DFT results

Formula	Space group	Functional	Heat of formation [eV atom⁻¹]	experimental value
hexagonal InIrSm	P6_3mc	r2SCAN meta-GGA	-0.63	-
tetragonal AlNi3Y2Ge4	P-4m2	HSE06 hybrid DFT	-0.75	-
β-GaS	P63/mmc	optB86b-vdW	-0.68	formation enthalpy -196 kJ/mol, or -1.02 eV/atom
monoclinic LiGeF5	C2/c	r2SCAN meta-GGA	-2.82	-
cubic In2PrLi	Fm-3m	r2SCAN+rVV10	-0.49	-
rhombohedral VSnS4	R3m	optB88-vdW	-0.71	-
monoclinic Ni2TaS3	P2_1/m	r2SCAN+rVV10	-0.73	-
monoclinic CH8CuN2O5P2	C2/c	r2SCAN+rVV10	-0.85	-